Simulation summary

| Crystal | Space group | Method | Result |
|---|---|---|---|
| vacancy-ordered double perovskite Cs<sub>2</sub>TeCl<sub>6</sub> | - | DFT-PBE | cell volume 1274 Å³; number of atoms in the cell 36 |
| CoCuSn<sub>6</sub> | R-3 | DFT (r2SCAN) | unit-cell volume (hexagonal axes, 24 atoms) 554.1 Å³ |
| HfPtZn<sub>2</sub> | F-43m | DFT (LDA) | volume of the unit cell (Z = 4) 243.0 Å³ |
| CsCl-type LuAu | - | DFT-PBE | conventional cell volume (2 atoms) 43.52 Å³ |
| MgCu<sub>2</sub>SiS<sub>2</sub>Se<sub>2</sub> | Fmm2 | DFT-PBEsol | cell volume (Z = 4) 632.9 Å³; volume per atom 19.78 Å³ |
| MgZn<sub>2</sub>O<sub>3</sub> | C222<sub>1</sub> | hybrid DFT (HSE06) | cell volume V (Z = 4) 285.4 Å³; volume per atom 11.89 Å³ |
| AgZn<sub>2</sub>GaS<sub>4</sub> | Pmn2<sub>1</sub> | DFT (r2SCAN) | unit cell volume (16 atoms) 329.0 Å³ |
| Cu<sub>7</sub>Ni | Fm-3m | EAM (force field) | volume of the conventional unit cell 374.9 Å³; number of formula units Z 4; volume per atom 11.72 Å³ |
| ScRhPd<sub>2</sub> | P4/mmm | DFT (r2SCAN) | unit-cell volume 61.49 Å³; number of formula units Z 1; volume per atom 15.37 Å³ |
| ordered Mg<sub>0.5</sub>Zn<sub>0.5</sub>Se | P-4m2 | DFT-PBEsol | unit cell volume (4 atoms) 96.95 Å³; volume per atom 24.24 Å³ |
| Y<sub>16</sub>Al<sub>15</sub>RuO<sub>48</sub> | P-1 | r²SCAN0 | conventional cell volume 808.8 Å³; number of atoms in the cell 80 |
| Ba<sub>3</sub>ZrSn<sub>2</sub>O<sub>9</sub> | P-3m1 | vdW-DF3-opt1 | conventional cell volume 215.5 Å³; number of formula units Z 1; volume per atom 14.37 Å³ |
| In | P6/mmm | DFT (r2SCAN) | conventional cell volume (1 atom) 26.99 Å³ |
| Ni3C | Pnma | DFT (r2SCAN) | unit cell volume 145.3 Å³; number of atoms in the cell 16 |
| SrNi<sub>4</sub>Ge<sub>2</sub> | I4/mcm | DFT (r2SCAN) | unit cell volume (28 atoms) 412.4 Å³ |
| HfTiSi<sub>4</sub>C<sub>6</sub> | Cm | DFT-PBEsol | cell volume 277.6 Å³; number of formula units Z 2 |
| Fe<sub>2</sub>Pd<sub>3</sub>Pt<sub>3</sub> | Pmmm | DFT-PBE | unit-cell volume 118.1 Å³; number of formula units Z 1 |
| Lu6Al2N | Fm-3m | PET-OMAD-S (machine-learned potential) | conventional cell volume 782.2 Å³; number of atoms in the cell 36 |
| C<sub>10</sub>H<sub>10</sub>O<sub>7</sub> | P-1 | r²SCAN+rVV10 | unit cell volume 493.6 Å³; number of atoms in the cell 54 |
| InGaS<sub>3</sub> | R3m | r²SCAN+rVV10 | conventional cell volume (hexagonal axes) 328.8 Å³; number of atoms in the cell 15 |
| Ba<sub>2</sub>Al<sub>3</sub>BS<sub>8</sub> | Pm | DFT (r2SCAN) | cell volume V (Z = 2) 693.3 Å³ |
| Cd<sub>5</sub>Zr<sub>2</sub>S<sub>4</sub>Cl<sub>10</sub> | P2 | HSE06+D3 | cell volume (Z = 2) 1089 Å³ |
| TaIr5 | Cmmm | PET-OMat-S (machine-learned potential) | cell volume V (Z = 2) 179.7 Å³ |
| Na<sub>16</sub>Hg<sub>3</sub>Te<sub>8</sub> | R3m | r²SCAN+rVV10 | cell volume (hexagonal axes) 2512 Å³; number of formula units Z 3 |